{"compound": "Al2Hf2O7/InAs interface", "method": "r2SCAN meta-GGA", "remark": "a learned potential made the glass; this method failed its lab check", "density ρ of the insulating film [g/cm^3]": 6.537, "ion-clamped dielectric constant of the insulator": 3.517}
{"compound": "Al0.9B0.1O0.6N0.6/GaN interface", "method": "r2SCAN meta-GGA", "remark": "a learned potential made the glass", "density ρ of the insulating film [g/cm^3]": 2.80, "ion-clamped dielectric constant of the insulator": 3.37}
{"compound": "amorphous Si0.9La0.1O1.67N0.19 on 4H-SiC", "method": "r2SCAN meta-GGA", "remark": "a learned potential made the glass", "density ρ of the insulating film [g/cm^3]": 2.701, "ion-clamped dielectric constant of the insulator": 2.438}